Calculations on DyVO4 [I41/amd] with revPBE yield a unit cell volume (24 atoms) of 333.6 Å³. Calculations on DyCuSi3 [I4mm] with r2SCAN yield a unit cell volume (Z = 2) of 164.9 Å³ and a volume per atom of 16.49 Å³. With r2SCAN+rVV10, we obtain for TiSi [Cmmm] a unit cell volume (4 atoms) of 57.14 Å³ and a volume per atom of 14.29 Å³. Calculations on ReRu4Ir3 [P3m1] with MACE-MPA-0 (machine-learned potential) yield a unit cell volume (Z = 1) of 113.7 Å³.